Calculated properties

When Sc2RuNi (space group P4/mmm) (at 5 GPa) is calculated with GGA-PBEsol, the wavenumber of the lowest-lying optical phonon at the Brillouin zone centre (negative if imaginary) is 151.6 cm^-1.
We ran r²SCAN+rVV10 on the interface between Pt (111) and TiO₂ (110) (rutile type) and found that its equilibrium interfacial distance d0 is 1.99 angstrom.
We ran r²SCAN on kesterite Cu₂ZnGeSe₄ and found that its mean vibrational wavenumber of the Cu sublattice is 121 cm^-1, its mean vibrational wavenumber of the Zn sublattice is 144 cm^-1, its mean vibrational wavenumber of the Ge sublattice is 190 cm^-1 and its mean vibrational wavenumber of the Se sublattice is 160 cm^-1.
When tetragonal ScPt₅S (space group P4/mmm) is calculated with vdW-DF3-opt2, the density of states within about 0.2 eV of the Fermi energy is 0.442 states/eV per atom.
We ran GGA-PBEsol on CsIBr2 (space group R-3m) (remark: without LO-TO splitting) and found that its maximum zone-center phonon frequency (no LO-TO splitting) is 170 cm^-1.
When trigonal Sr₃Fe₂RuO₉ (space group P-3m1) is calculated with r²SCAN+U, the E_form is -2.25 eV per atom.
We ran PET-OMat-S (machine-learned potential) on Fe2Ni12GaGe (space group I4/mmm) and found that its elastic modulus C44 is 117.4 GPa, its Poisson's ratio (Voigt–Reuss–Hill average) is 0.296, its longitudinal acoustic velocity (polycrystalline average) is 5.797 km/s, its transverse wave speed cT in a polycrystalline solid is 3.120 km/s and its Debye temperature ΘD from the average sound velocity is 463.6 K.
When weberite-type Nd₃NbO₇ (space group Cmcm) is calculated with r²SCAN, the E_form is -3.51 eV per atom.
When triclinic Ca₃MgHg₄As₄ (space group P1) is calculated with GGA-PBEsol, the mean atomic volume is 24.5 Å3/atom.
We ran r²SCAN+DMFT at 600 K with a fixed double counting, paramagnetic on monoclinic Na₂CaLaV₄O₁₀F₂ (space group Pm) (double counting: fixed, bands: r2scan, kelvin: 600) and found that its calculated paramagnetic-phase band gap from dynamical mean-field theory is 0.0 eV, its maximum persistent local moment μ_loc (one Cartesian component, paramagnetic DMFT) is 0.82 Bohr magnetons and its maximum root-mean-square z component of the instantaneous local moment in DMFT is 1.67 Bohr magnetons.
We ran HSE on orthorhombic Ca₃Ga₄O₉ (space group Cmm2) and found that its calculated band-gap energy is 4.45 eV.
When amorphous germanium-antimony-tellurium-selenium (22 at.% Ge, 20 at.% Sb, 48 at.% Te and 10 at.% Se) is calculated with r²SCAN with HSE06's shift (remark: a learned potential made the glass), the n(1550 nm) is 4.337.
When rhombohedral SrMgAgAu (space group R3m) is calculated with r²SCAN, the total DOS at the Fermi energy calculated with SOC is 0.43 per eV per atom.
We ran r²SCAN on RbMoSbO6 (space group Ima2) and found that its B0 is 88 GPa.
When monoclinic Co₅NiGe₄ (space group Pm) is calculated with HSE (remark: doubtful), the mean atomic volume is 13.7 Å3/atom.
We ran r²SCAN+U on orthorhombic LiHgPu₂O₈ (space group Cmmm) and found that its magnetisation μ0M is 0.21 T.